Q: What does PBEsol on HSE06 bands give for conduction electrons in MgZn7Se8 (space group F-43m)?
A: The total DOS mass m_d* at T = 300 K is 0.14 m_0, the effective density of states (300 K) is 0.13 ×10¹⁹ per cm³, the S (model, 1e18 cm⁻³, 300 K) is -220 μV/K, the modeled (S²σ)_max at 300 K is 5.0 μW/(cm K²), the ion-clamped dielectric constant is 5.90 and the static relative permittivity is 9.0.